Simulation summary

Pb4S3Te in R3m was studied in PET-OMAD-S (machine-learned potential), where its volume of the conventional unit cell (hexagonal axes) equals 773.7 Å³, its number of formula units Z equals 3 and its volume per atom equals 32.24 Å³.
Within r2SCAN, La3LuO6 in Pm is found to have a volume of the conventional unit cell (Z = 1) of 155.6 Å³.
Within r2SCAN, CdCu2Se8Si3 in I-4 is found to have a volume of the conventional unit cell (56 atoms) of 1336 Å³.
Within r2SCAN, La6RuRh2Pd in R3 is found to have a volume of the conventional unit cell (hexagonal axes, Z = 3) of 892.5 Å³ and a volume per atom of 29.75 Å³.
O6PbSr2Ti in Amm2 was studied in PBE, where its volume of the conventional unit cell equals 289.3 Å³ and its number of atoms in the cell equals 20.
HfO8Zr3 in I-42m was studied in PBEsol, where its volume of the conventional unit cell equals 264.5 Å³ and its number of atoms in the cell equals 24.
CdIn5Y6 in Immm was studied in r2SCAN, where its volume of the conventional unit cell (Z = 2) equals 632.6 Å³.
Within HSE06, I2InLi in I4/mcm is found to have a volume of the conventional unit cell (Z = 4) of 535.2 Å³.
InAlSe2S in Cc was studied in r2SCAN, where its volume of the conventional unit cell (20 atoms) equals 532.6 Å³.
Within PET-OMAD-S (machine-learned potential), Ag2SSnTe2 in P3m1 is found to have a volume of the conventional unit cell of 139.7 Å³ and a number of atoms in the cell of 6.
BaNa4O3 in C2/m was studied in r2SCAN, where its volume of the conventional unit cell (32 atoms) equals 509.8 Å³.
Within r2SCAN, B-O5Ta2 is found to have a volume of the conventional unit cell of 336.8 Å³ and a number of formula units Z of 4.